{"formula": "Ag2SiS3", "sg": "P21/c", "xc": "r2SCAN+rVV10", "unit-cell volume [Å³]": 502.3, "number of atoms in the cell": 24, "volume per atom [Å³]": 20.93}
{"formula": "A15 V3Ir", "xc": "WC", "unit-cell volume (8 atoms) [Å³]": 106.8, "volume per atom [Å³]": 13.35}
{"formula": "SrNpF6", "sg": "Fm-3m", "xc": "r2SCAN+U", "unit-cell volume (Z = 4) [Å³]": 773.1, "volume per atom [Å³]": 24.16}
{"formula": "Zr3Pd4Sb4", "sg": "I-42m", "xc": "GGA-PBEsol", "unit-cell volume (22 atoms) [Å³]": 492.6, "volume per atom [Å³]": 22.39}